| compound | space group | method | cell volume [Å³] | number of atoms in the cell | volume per atom [Å³] |
|---|---|---|---|---|---|
| Zr<sub>2</sub>AlSiGe | Imm2 | PET-OMat-S (machine-learned potential) | 178.8 | 10 | 17.88 |
| Li36Ni9Ge2O31 | C2 | r²SCAN+U | 1434 | 156 | 9.190 |